PBEsol+DMFT run on AgMnInS3 (P1), +2% biaxial strain parallel to (001) finished: maximum PM-phase persistent d-shell moment = 4.726 μB, instantaneous d-shell moment (maximum over sites) = 4.755 μB
r2SCAN run on Ba5Nb4O15 (P-3m1), O 1s core level, reference: IrO2, in space group 136 finished: VBM-referenced binding energy (BE) = 527.58 eV, chemical shift of the core level = -2.42 eV, ΔBE (initial-state contribution) = -3.64 eV, core-hole screening contribution to the binding energy shift = 1.21 eV
LDA run on SrCaMgPAs (Cmc21), under 0.5 GPa pressure finished: mean atomic volume = 24 Å3/atom
r2SCAN run on Ba3RuN3 (Cmcm) finished: average Bader volume per Ba atom = 25.8 Å^3, average Bader volume per Ru atom = 21.1 Å^3, average Bader volume per N atom = 16.9 Å^3